DFT results

formula; symmetry; functional; temperature coefficient of resistivity at 300 K [% per K]; 77 K resistivity [μΩ cm]; resistivity of a 8 nm nanowire along the most favorable of the three axes at 300 K [μΩ cm]; current-weighted carrier mean free path ℓ (300 K) [nm]; τ_Drude (300 K) [fs]; electronic thermal conductivity from the Wiedemann–Franz law at 300 K [W/(m K)]
Ti2Rh6B; Fm-3m; r2SCAN; 0.37; 2.5; 29; 7.1; 13; 42